DFT results

Compound, Space group, Method, Result
Fr2RbCoF6, Immm, r2SCAN+U, unit cell volume (20 atoms) 397.6 Å³; volume per atom 19.88 Å³
monoclinic Cd4 Mg1 S6 Zn1, Pm, LDA, conventional cell volume 272.4 Å³; number of atoms in the cell 12; volume per atom 22.70 Å³
monoclinic C9H14BrN, P2_1, r2SCAN+rVV10, unit cell volume (Z = 2) 476.5 Å³
tetragonal Ge1 Mg1 V1, P4/nmm, BLYP, cell volume (Z = 2) 105.5 Å³; volume per atom 17.59 Å³
YZrNi2Si2, P21/m, r²SCAN, volume of the conventional unit cell (12 atoms) 193.6 Å³
orthorhombic rubidium lead bromide, Pnma, r²SCAN, unit cell volume (20 atoms) 721.1 Å³
Sc3MgCu4, Im-3m, r²SCAN, cell volume V 265.3 Å³; number of formula units Z 2
ScTi5N3, Pmn21, r²SCAN, unit cell volume 229.5 Å³; number of atoms in the cell 18; volume per atom 12.75 Å³
L12 PdCu3, Pm-3m, PBEsol, volume of the unit cell 48.80 Å³; number of atoms in the cell 4
LiCu2Br3, Imm2, r²SCAN, cell volume V 279.8 Å³; number of formula units Z 2
La4In2O, I4/mmm, PBEsol, conventional cell volume 402.3 Å³; number of formula units Z 2; volume per atom 28.74 Å³
trigonal B1 Pt2 Ta1, P-3m1, r²SCAN, cell volume V (Z = 18) 984.2 Å³